Computed values

Calculations on cubic TiMnCoPt (F-43m, cubic) with DFT (r2SCAN) yield an E_hull of 8 meV per atom, an atomization energy per atom of 5.20 eV per atom, a total DOS at the Fermi energy of 0.40 per eV per atom, a Sommerfeld parameter γ from the bare DOS at EF of 3.80 mJ/(mol K²), a crystal density of 10.45 g/cc and a ΔEf with SOC of -0.621 eV per atom.

Calculations on orthorhombic Y2RuNiZn (Imm2, orthorhombic) ((001) in-plane biaxial strain of -2%) with PBEsol+DMFT yield an electronic specific heat coefficient Cel/T of 8.520 mJ/(mol K²).

With DFT (r2SCAN), we obtain for trigonal Hf3VMn8 (P3m1, trigonal) an E_hull of 49 meV per atom, an atomization energy per atom of 4.27 eV per atom, a total DOS at the Fermi energy of 0.47 per eV per atom, a Sommerfeld parameter γ from the bare DOS at EF of 13.2 mJ/(mol K²), a crystal density of 9.20 g/cc and a ΔEf with SOC of -0.138 eV per atom.

With DFT (r2SCAN), we obtain for Au3In2 with 5 of 12 Au atoms replaced by Zn and 4 of 8 In atoms by Ga (remark: it fails the test of stability) a relative volume of formation of 2.95 %, a formation enthalpy of -0.169 eV/atom and an energy relative to competing phases of 0.073 eV/atom.

Calculations on A15 Cr3Ir with PBEsol+DMFT yield an electronic specific heat coefficient Cel/T of 22.588 mJ/(mol K²).

With PBEsol+DMFT, we obtain for an orthorhombic Pd2Ni3GeSi3(010) slab (Amm2, orthorhombic) (d_slab = 5.4 Å) an electronic specific heat coefficient Cel/T of 16.776 mJ/(mol K²).

Calculations on ScTi2N3 (Immm) with r²SCAN+DMFT at 600 K with a fixed double counting yield a magnetic-ion PDOS normalized to the total DOS at the poorer DMFT gap edge (0 when the gap is absent or determined by a wide band) of 0.00 % and an electronic heat capacity coefficient by DMFT of 5.70 mJ/(mol K²).

Calculations on hexagonal YRhCu (P-6m2, hexagonal) with DFT (r2SCAN) yield an E_hull of 113 meV per atom, an atomization energy per atom of 4.97 eV per atom, a total DOS at the Fermi energy of 0.50 per eV per atom, a Sommerfeld parameter γ from the bare DOS at EF of 3.51 mJ/(mol K²) and a crystal density of 7.60 g/cc.